Computed values

In4BiSb3S4 (space group P1) by GW (G0W0@PBEsol) => theoretical band gap 1.37 eV
TiNbV(110) slab (space group P4/nmm), slab thickness = 6.7 Å by hybrid DFT (HSE06) => theoretical band gap 0.00 eV